Computed values

According to SevenNet-l3i5 (machine-learned potential), Ni4GeSi3 (R3) has a unit cell volume (hexagonal axes) of 285.7 Å³ and a number of formula units Z of 3.